[r2SCAN+rVV10] hexagonal Ta4AlC3 (space group P6_3/mmc): unit cell volume = 203.2 Å³, number of formula units Z = 2
[PET-OMat-S (machine-learned potential)] tetragonal CaZrPd6B (space group P4mm): unit cell volume (Z = 1) = 145.2 Å³
[r2SCAN0] orthorhombic RbNa2H3 (space group Immm): unit cell volume = 218.3 Å³, number of atoms in the cell = 12
[GGA-PBEsol] trigonal Ti2NbIr9 (space group P-3m1): unit cell volume = 171.3 Å³, number of formula units Z = 1
[GFN1-xTB (tight binding)] c-BN: unit cell volume (Z = 4) = 47.12 Å³
[r²SCAN] cubic NdIr2 (space group Fd-3m): unit cell volume (24 atoms) = 447.4 Å³
[PET-OMat-S (machine-learned potential)] tetragonal Fe (space group I4/mmm) (remark: doubtful): unit cell volume = 20.66 Å³, number of atoms in the cell = 2
[SevenNet-l3i5 (machine-learned potential)] tetragonal ordered Mg0.5Zn0.5O (space group P-4m2): unit cell volume (4 atoms) = 49.33 Å³, volume per atom = 12.33 Å³
[r2SCAN+rVV10] orthorhombic CaPbO2 (space group Pmmn): unit cell volume = 148.3 Å³, number of atoms in the cell = 8
[vdW-DF3-opt2] Zr3Ti3Ge2P (space group P-62m): unit cell volume (Z = 1) = 155.4 Å³
[r²SCAN] orthorhombic Ni5PdSi3 (space group Amm2): unit cell volume (18 atoms) = 205.0 Å³, volume per atom = 11.39 Å³
[BEEF-vdW] tetragonal Be3As2 (space group I-42d): unit cell volume (20 atoms) = 298.6 Å³, volume per atom = 14.93 Å³
[r²SCAN] BaSr3O8 (space group Imm2): unit cell volume = 440.7 Å³, number of formula units Z = 2
[HSE] Au6MgAl (space group Fm-3m): unit cell volume (32 atoms) = 547.6 Å³, volume per atom = 17.11 Å³
[r2SCAN+rVV10] monoclinic CsSnSbSe3 (space group P2_1/m): unit cell volume = 405.7 Å³, number of atoms in the cell = 12, volume per atom = 33.81 Å³
[GGA-PBEsol] Na2Se5 (space group C2/m): unit cell volume = 338.7 Å³, number of formula units Z = 2, volume per atom = 24.19 Å³